PBEsol+DMFT predicts that a (11-20)-oriented surface of CoCuSn2 [P-6m2, no. 187] (6.0 Å film) has a Sommerfeld parameter γ of 10.704 mJ/(mol K²). PBEsol+DMFT gives Hf2CuCo3 [P63/mmc, no. 194] a Sommerfeld parameter γ of 36.042 mJ/(mol K²). PBEsol+DMFT gives CoO2 [R-3m, no. 166] a Sommerfeld parameter γ of 20.277 mJ/(mol K²). PBEsol+DMFT predicts that a (10-10)-oriented slab of MgIr2Sn2 (about 12 Å thick (on the ordered crystal's own axes), with Ru for the outermost Ir) has a Sommerfeld parameter γ of 7.645 mJ/(mol K²).